Simulation summary

SrMg5P4 in P-3m1, no. 164, carriers: electrons by HSE06 with spin-orbit coupling where it matters -> average electron effective mass 0.46 mₑ